DFT results

AgKF₄ [I4/mcm, #140]
functional: r2SCAN+rVV10
cell volume V: 381.6 Å³
number of atoms in the cell: 24

PdNi5Te4Se4 [Imm2]
functional: MACE-MPA-0 (machine-learned potential)
cell volume V: 571.8 Å³
number of atoms in the cell: 28

Hf6Fe16Si7 [Fm-3m]
functional: r2SCAN
unit cell volume: 1543 Å³
number of formula units Z: 4
volume per atom: 13.30 Å³

Sr2O5I [C2]
functional: HSE06
unit cell volume (Z = 2): 293.8 Å³
volume per atom: 18.36 Å³

CsYIn2Br3Cl3 [P1]
functional: MS1
unit cell volume: 398.0 Å³
number of formula units Z: 1

Tm5Pb3Ge [P63/mcm]
functional: PBEsol
unit cell volume: 452.7 Å³
number of formula units Z: 2

CuNi₆Fe [P6̄m2, #187]
functional: r2SCAN
unit cell volume: 86.40 Å³
number of formula units Z: 1

CdTl₂As₂Te₅ [R3m, #160]
functional: r2SCANh
unit cell volume (hexagonal axes): 954.0 Å³
number of atoms in the cell: 30

Ca5Zn2Al [I4/mcm]
functional: r2SCAN
unit cell volume: 954.2 Å³
number of atoms in the cell: 32

SrAuAs [I41md]
functional: PET-OMAD-S (machine-learned potential)
cell volume V: 293.1 Å³
number of formula units Z: 4

SnZn₂O₄ [Pbam, #55]
functional: RPBE
unit cell volume: 175.5 Å³
number of formula units Z: 2

CdBaF₄ [R3̄m, #166]
functional: PET-MAD-S 1.6 (machine-learned potential)
unit cell volume (hexagonal axes): 292.0 Å³
number of formula units Z: 3

SnZnBaSe₄ [P4mm, #99]
functional: r2SCAN
volume of the unit cell: 192.9 Å³
number of formula units Z: 1

CdV₂Cl₆ [C2/m, #12]
functional: rVV10
remark: not the ground state
volume of the conventional unit cell: 413.3 Å³
number of formula units Z: 2
volume per atom: 22.96 Å³

PtHg₇Tl₁₆Te₁₆ [P1, #1]
functional: r2SCAN+rVV10
unit cell volume: 1307 Å³
number of formula units Z: 1

AgNaBr₂ [P3m1, #156]
functional: PBE
volume of the conventional unit cell: 313.8 Å³
number of formula units Z: 3

BiO₂F [P4/mmm, #123]
functional: r2SCAN
unit-cell volume: 71.96 Å³
number of atoms in the cell: 4
volume per atom: 17.99 Å³

Ac₃O₄ [P3̄m1, #164]
functional: r2SCAN
conventional cell volume (Z = 2): 289.5 Å³
volume per atom: 20.68 Å³

ZnNi₂Pt [I4̄m2, #119]
functional: PBEsol
unit cell volume: 97.76 Å³
number of formula units Z: 2

Pd₆Ge₂Si [P6̄, #174]
functional: PBEsol
cell volume V (Z = 1): 130.5 Å³

Na2IrO3 [C2/m]
functional: PBE
unit cell volume (Z = 4): 282.0 Å³

CrN [I4/mmm, #139]
functional: r2SCAN
conventional cell volume: 467.3 Å³
number of formula units Z: 18

Zn₂Hg₄Se₃Te₃ [Cm, #8]
functional: Stillinger-Weber (force field)
unit-cell volume (24 atoms): 690.9 Å³
volume per atom: 28.79 Å³

Sr₂Se₃ [I4₁md, #109]
functional: mBEEF
unit cell volume (Z = 4): 587.5 Å³
volume per atom: 29.38 Å³

Nb₂MgLi₂O₇ [I4/mmm, #139]
functional: LDA
unit cell volume: 267.3 Å³
number of atoms in the cell: 24

SiGe₂C [P3m1, #156]
functional: r2SCAN+rVV10
conventional cell volume (4 atoms): 68.61 Å³

half-Heusler RuNbSb [F4̄3m, #216]
functional: r2SCAN
unit-cell volume: 234.0 Å³
number of atoms in the cell: 12

ZrSnI₆ [R3̄, #148]
functional: r2SCAN
unit cell volume (hexagonal axes): 987.0 Å³
number of formula units Z: 3

NaLiGaSb [F-43m]
functional: HSE06
unit cell volume (16 atoms): 352.5 Å³

PtSn₂S₆ [P3̄m1, #164]
functional: r2SCAN+rVV10
unit cell volume (Z = 1): 194.3 Å³

Ni3Pt [P63/mmc]
functional: PBEsol
unit cell volume: 93.27 Å³
number of formula units Z: 2

ZrBr₂ [R3̄, #148]
functional: PET-MAD-S 1.6 (machine-learned potential)
unit cell volume (hexagonal axes): 1527 Å³
number of atoms in the cell: 54